Simulation summary

[DFT (r2SCAN)] Ca2MnRh4As3 [P-4m2]: closest Rh–As contact distance = 2.39 Å, closest Mn–Rh contact distance = 2.48 Å, closest Ca–As contact distance = 3.15 Å
[r2SCAN+rVV10] monoclinic Cl6GeRb2Sr [No. 14]: effective hole mass along a direction tilted 11° from the normal to the a–b plane = 1.5 m_e, hole mass 11° off the a-axis = 1.7 m_e, b-axis hole effective mass = 1.8 m_e
[r2SCAN+rVV10] Tb (0001) (P6_3/mmc) on ZrN (100) (Fm-3m): work of separation W_sep = 2.28 J/m², d_min (film–substrate) = 2.46 Å, ΔΦ (film relative to the substrate) = 1.10 eV
[r2SCAN+U] Ca3Fe2Re2O12 [P1]: energy separation to the next valence band of the same spin = 0.06 eV
[r2SCAN+rVV10 shifted to the HSE06 gap] trigonal CaSn2Te3 [No. 164]: static refractive index n(0) = 4.07, optical dielectric constant = 16.5, index of refraction at 589 nm = 5.78, optical anisotropy Δn in the long-wavelength limit = 0.227, Δn at 589 nm = 0.342, absorption threshold for vertical transitions at α = 1 μm⁻¹ = 1.14 eV
[DFT (r2SCAN)] CaIrSi3 [I4mm]: color coordinate L* = 79, colour parameter a* = 3, b* value = 5, C* = 5
[DFT (LDA)] pseudobrookite-type cobalt dititanate, compare: mixture: LDA equilibrium volume = 10.79 Å³/atom, formation energy in the local density approximation = -2.724 eV atom⁻¹, maximum local magnetic moment (LDA) = 2.18 Bohr magnetons
[rVV10] monoclinic C26H20N2O4S4 [No. 15]: computed band gap = 1.0 eV
[r2SCAN+U] orthorhombic nickel(II) arsenate (remark: without LO-TO splitting): maximum zone-center phonon frequency (no LO-TO splitting) = 854 cm⁻¹
[DFT (r2SCAN)] tetragonal Au4MnZn5 [No. 123]: ρ_calc = 12.6 g/cm³
[DFT (PBEsol)] orthorhombic Mg2PtSr [No. 63]: optical reflectance for 589 nm light = 58.81 %, index of refraction at 589 nm = 1.731, imaginary refractive index (589 nm) = 3.058, index of refraction at 193 nm = 0.813, imaginary refractive index (193 nm) = 1.209
[DFT (r2SCAN)] orthorhombic Ni5Pt6Ta [No. 65]: N(EF) with SOC = 0.82 per eV per atom, binding energy per atom relative to free atoms (SOC included) = 5.42 eV atom⁻¹
[r2SCAN with HSE06 band edges] scheelite-type scandium vanadate [No. 88], interstitial oxygen (O_i), in the growth that favours it most: formation energy ΔEf with the Fermi level at the center of the bandgap = 3.21 eV
[r2SCAN+rVV10] monoclinic C8H20Br2CoN4O4 [No. 14]: ΔEf = -0.2 eV atom⁻¹
[DFT (r2SCAN)] hexagonal Cl3ErO12 [No. 176]: B/G ratio = 1.76, longitudinal speed of sound = 4.08 km s⁻¹, shear wave velocity = 2.32 km s⁻¹, mean sound speed = 2.58 km s⁻¹, Debye temperature θD = 329 K, minimum phonon thermal conductivity = 0.89 W m⁻¹ K⁻¹
[optB86b-vdW] orthorhombic Al6Au2Pd [No. 71], (001)-oriented surface, 12.6 Å film: WF = 4.7 eV